DFT results

Crystal & Space group & Case & Functional & Remark & Highest zone-center phonon [cm-1] & experiment \\
\hline
MgNH & P6/m & - & r2SCAN meta-GGA & without LO-TO splitting & 3463 & - \\
Ba2LaNbO6 & C2/m & +2% uniaxial strain along [010] & DFT (PBEsol) & without LO-TO splitting & 747 & - \\
Mg(IO3)2 & P21 & - & r2SCAN meta-GGA & without LO-TO splitting & 853 & - \\
MoO₃ & P6/mmm, no. 191 & - & HSE06 hybrid DFT & without LO-TO splitting & 847 & MoO3 (Pnma): highest zone-centre phonon = 1004 cm⁻¹ (298 K, b_u Mo-O stretch, infrared) \\
Ba₃Pb₂S₆Sn & C2, no. 5 & - & DFT (PBEsol) & without LO-TO splitting & 240 & - \\
Al₅Ru₃ & C2/m, no. 12 & - & PET-OMat-S (machine-learned potential) & without LO-TO splitting & 418 & - \\
Al₅Co₄Mn & P4/mmm, no. 123 & - & r2SCAN meta-GGA & without LO-TO splitting & 415 & - \\
NaNbO₆Sr₃ & R3̄c, no. 167 & - & r2SCAN meta-GGA & without LO-TO splitting & 703 & - \\
Mo₂W₅ & R3̄m, no. 166 & fixed Ta₂W₅ cell & DFT (PBEsol) & without LO-TO splitting & 221 & - \\
CsSeTl & C2/m, no. 12 & - & DFT (PBEsol) & without LO-TO splitting & 125 & - \\
AtBa₂CsO₆ & R3̄, no. 148 & - & PET-MAD-S 1.6 (machine-learned potential) & without LO-TO splitting & 618 & - \\
NiO₆V₂ & C2/c, no. 15 & - & r²SCAN+U & without LO-TO splitting & 972 & - \\